First-principles data

[DFT (PBEsol)] Sb2O5 (Cmmm): cell volume = 194.6 Å³, number of formula units Z = 2
[DFT (r2SCAN)] Ca3Pd2Zn2P4 (P-3m1): cell volume (Z = 1) = 214.8 Å³
[MACE-MPA-0 (machine-learned potential)] cubic perovskite CsCdF3 (Pm-3m): cell volume (Z = 1) = 95.55 Å³
[BEEF-vdW] Ru4Cu3NiP4 (P-43m): cell volume = 163.6 Å³, number of formula units Z = 1
[DFT (PBEsol)] ScIn2GaO6 (R3): cell volume (hexagonal axes, 30 atoms) = 352.6 Å³
[HSE06+D3] Pt2BP7F24 (R3m): cell volume (hexagonal axes, 102 atoms) = 1692 Å³
[DFT (r2SCAN)] Ba3Sr2CaO6 (C2): cell volume (Z = 2) = 448.4 Å³
[DFT (PBEsol)] Ag4Au2TaNbS8 (P-4m2): cell volume = 413.8 Å³, number of atoms in the cell = 16
[DFT (r2SCAN)] RbSc(SeO4)2 (P-3): cell volume (12 atoms) = 198.0 Å³
[DFT (PBEsol)] SnGe3 (P-4m2): cell volume (4 atoms) = 102.5 Å³, volume per atom = 25.63 Å³
[DFT (r2SCAN)] Cu8Si (Cmcm): cell volume = 413.6 Å³, number of formula units Z = 4, volume per atom = 11.49 Å³
[r2SCAN+rVV10] VCl2 (Pmmn): cell volume = 251.9 Å³, number of formula units Z = 4